| compound | space group | lab value | functional | remark | result |
|---|---|---|---|---|---|
| Cu2SnTeS2 | Imm2 | - | DFT-r2SCAN | - | formation enthalpy -0.31 eV atom⁻¹ |
| CO<sub>2</sub>-III | Cmce | CO2 (solid, Pa-3): refractive index 1.41 (at 589 nm) | HSE06+BSE | - | ground-state direct-exciton binding energy 4.910 eV; index of refraction n at a wavelength of 589 nm accounting for electron-hole attraction 1.496 |
| MnTaSi<sub>2</sub> | Pnma | - | DFT-r2SCAN | - | largest local moment 1.94 Bohr magnetons; J<sub>s</sub> 0.00 T; absolute spin polarisation at the Fermi level 0.00 %; E(lowest non-FM order) − E(FM) -28 meV per magnetic atom |
| PdLa<sub>3</sub>O<sub>6</sub> | R-3 | - | DFT-r2SCAN | - | ω<sub>max</sub> 552 cm-1; ⟨ω<sub>ph</sub>⟩ 272 cm-1; Debye temperature from the mean phonon frequency 522 K; largest phonon DOS gap 0 cm-1; ZPVE 50.6 meV/atom; constant-volume specific heat (Cv, 298 K) 0.342 J/g·K |
| NiSbO<sub>4</sub> | I4<sub>1</sub>md | - | DFT-PBEsol | - | density of states within about 0.4 eV of the Fermi energy 0.273 states/eV per atom; spin polarization near the Fermi level -1.87 %; largest local magnetic moment (spin contribution) 0.805 Bohr magnetons |
| Ga<sub>3</sub>AgLa<sub>3</sub>Ge<sub>2</sub> | P-62m | - | DFT-r2SCAN | - | colour parameter L* 82; CIELAB a* 0.00; CIE b* 4; C* value in CIELAB color space 4 |
| Y<sub>4</sub>TeSe<sub>3</sub>At<sub>4</sub> | Cm | - | SCAN+rVV10 | - | volume per atom 35.8 Å^3/atom |
| LuHOSe | P21/m | - | AM05 | doubtful: it includes the strain energy of another functional's geometry | formation enthalpy -1.96 eV atom⁻¹ |